compound & symmetry & system & theory & result \\
\hline
Zr3TiAu4Al4 & C2/m & - & PET-OMat-S (machine-learned potential) & modulus of rigidity (Hill average) 51.10 GPa; E$_{Hill}$ 133.7 GPa; highest Γ-point phonon frequency of the simulation cell 322.9 1/cm; Poisson's ratio from the Hill-averaged bulk and shear moduli 0.308; polycrystalline longitudinal sound velocity 4.434 km/s; transverse sound velocity v$_{t}$ of the polycrystalline aggregate 2.337 km/s \\
tetragonal ScZrAs & P4/nmm, #129 & - & r2SCAN & first-neighbor distance r(Sc–As) 2.76 Å; Zr–Zr nearest-neighbor distance 2.83 Å \\
orthorhombic Sr$_{2}$Pd$_{9}$Al$_{16}$ & Immm, #71 & - & r2SCAN & computed energy band gap 0.00 eV \\
rhombohedral SrHfS$_{3}$ (strontium hafnium sulfide) & R3c, #161 & - & r2SCAN & electron effective mass for density of states calculations 2.3 m0; effective conduction band density of states (300 K) 8.6e+19 cm⁻³; energy of the next conduction band above the lowest one 0.00 eV; hole effective mass 0.52 m0; effective hole mass for density of states calculations 0.54 m0; N$_{v}$ at 300 K 1e+19 cm⁻³ \\
monoclinic Cu$_{2}$PuBr$_{6}$ & P2$_{1}$/c, #14 & - & r2SCAN+U+rVV10 & copper site moment -0.05 μ_B; plutonium site moment 4.14 μ_B \\
monoclinic Sn$_{4}$Se$_{3}$SC$_{4}$N$_{4}$F$_{4}$ & Pm, #6 & +1.5% (001) biaxial strain, out-of-plane dimension fixed & r2SCAN+rVV10 & strain-induced change in total energy 0.898 meV/atom; mean in-plane stress (negative in compression) 0.757 GPa \\
wurtzite beryllium telluride & P6$_{3}$mc, #186 & magnesium at the beryllium position (MgBe), at the chemical potential limit most favorable to the defect & r2SCAN with HSE06 band edges & formation energy E$_{f}$ of the defect with charge 0 for a Fermi level at the top of the valence band 0.64 eV; formation energy E$_{f}$ of the defect with charge -1 for a Fermi level at the top of the valence band 4.09 eV; formation energy E$_{f}$ of the defect with charge -2 for a Fermi level at the top of the valence band 6.22 eV \\
rhombohedral NaCd$_{2}$PuO$_{6}$ & R3, #146 & - & r2SCAN & electron effective mass 4.60 m0 \\